DFT results

DFT-r2SCAN run on SnCdLaH (P4/nmm, tetragonal) finished: mean Bader basin volume (La) = 22.9 Å³, mean Bader basin volume (Cd) = 22.6 Å³, mean Bader basin volume (Sn) = 30.4 Å³, mean Bader basin volume (H) = 8.9 Å³
r2SCAN+rVV10 run on C32H36FeN4 (P-1, triclinic) finished: mean Bader basin volume (N) = 12.6 Å³, mean Bader basin volume (H) = 6.8 Å³, mean Bader basin volume (Fe) = 11.9 Å³, mean Bader basin volume (C) = 9.3 Å³
DFT-r2SCAN run on ZnAu6Cu5 (Immm, orthorhombic) finished: mean Bader basin volume (Cu) = 11.0 Å³, mean Bader basin volume (Au) = 18.4 Å³, mean Bader basin volume (Zn) = 10.9 Å³
r2SCAN+rVV10 run on KAg2RhCl6 (R-3) finished: mean Bader basin volume (K) = 21.5 Å³, mean Bader basin volume (Ag) = 20.1 Å³, mean Bader basin volume (Rh) = 13.1 Å³, mean Bader basin volume (Cl) = 28.3 Å³